Simulation summary

Ca2In3Ga (space group Pmm2) by r²SCAN → states at the Fermi level per eV per atom of its element (Ca 3d) 0.44, states at the Fermi level per eV per atom of its element (In 5s) 0.044, states at the Fermi level per eV per atom of its element (In 5p) 0.31, states at the Fermi level per eV per atom of its element (Ga 4s) 0.058, states at the Fermi level per eV per atom of its element (Ga 4p) 0.37
BaIn3Ga (space group I4mm) by r²SCAN → states at the Fermi level per eV per atom of its element (Ba 5d) 0.16, states at the Fermi level per eV per atom of its element (In 5s) 0.043, states at the Fermi level per eV per atom of its element (In 5p) 0.15, states at the Fermi level per eV per atom of its element (Ga 4s) 0.016, states at the Fermi level per eV per atom of its element (Ga 4p) 0.17